Calculated properties

P6_3/mmc molybdenum diselenide (0001) on a Pca2_1 Bi2MoO6(100) substrate / r²SCAN+rVV10 with HSE06 band edges / barrier height for holes going from MoSe2 to Bi2MoO6 2.31 eV / barrier height for electrons going from Bi2MoO6 to MoSe2 0.66 eV